Calculations on PbSnO<sub>3</sub> (lead metastannate) (R-3c, No. 167) with r²SCAN yield a cell volume V (hexagonal axes, Z = 6) of 404.9 Å³ and a volume per atom of 13.50 Å³. Calculations on CdZnSi2Sb2P2 (C2) with LDA yield a conventional cell volume (16 atoms) of 372.3 Å³. With r²SCAN, we obtain for BaYPt4 (F-43m) a unit cell volume of 477.7 Å³, a number of formula units Z of 4 and a volume per atom of 19.91 Å³. With PBEsol, we obtain for KMgSb (P4/nmm, No. 129) a unit cell volume (6 atoms) of 187.9 Å³. With LDA, we obtain for LiIrIn<sub>2</sub> (Fm-3m, No. 225) a volume of the conventional unit cell (Z = 4) of 258.9 Å³. With r²SCAN, we obtain for Pt<sub>5</sub>Cu (Cmmm, No. 65) a volume of the conventional unit cell of 177.0 Å³ and a number of atoms in the cell of 12. Calculations on Nd<sub>2</sub>Ti<sub>3</sub>O<sub>9</sub> (Pnma, No. 62) with r²SCAN yield a cell volume of 684.9 Å³, a number of atoms in the cell of 56 and a volume per atom of 12.23 Å³. Calculations on Ba<sub>2</sub>TiAs<sub>3</sub> (Cmcm, No. 63) with r2SCAN+rVV10 yield a cell volume (Z = 4) of 678.5 Å³. With GFN1-xTB (tight binding), we obtain for Ti3TaC2N2 (R-3m) a unit cell volume (hexagonal axes, Z = 3) of 219.1 Å³. With r2SCAN+rVV10, we obtain for Ag<sub>3</sub>As<sub>2</sub> (Pbcm, No. 57) a unit cell volume (Z = 16) of 1542 Å³. With PBEsol, we obtain for ZrPdAg (I4mm, No. 107) a unit cell volume of 105.0 Å³ and a number of formula units Z of 2. Calculations on CaMg<sub>2</sub>As<sub>2</sub> (P-3m1, No. 164) with PET-MAD-S 1.6 (machine-learned potential) yield a cell volume of 116.6 Å³ and a number of formula units Z of 1. Calculations on Ru<sub>4</sub>PdGa<sub>5</sub> (P4/mmm, No. 123) with r²SCAN yield a unit cell volume of 136.6 Å³ and a number of atoms in the cell of 10. Calculations on Cs<sub>2</sub>Zn<sub>3</sub>Se<sub>4</sub> (Ibam, No. 72) with HSE06 yield a volume of the unit cell (Z = 4) of 1062 Å³. Calculations on WRu<sub>3</sub>O<sub>8</sub> (P2/m, No. 10) with r²SCAN yield a unit cell volume (Z = 1) of 128.9 Å³. Calculations on Ni<sub>5</sub>Zn<sub>4</sub>Si (P4/mmm, No. 123) with PBE yield a unit cell volume (10 atoms) of 119.7 Å³ and a volume per atom of 11.97 Å³.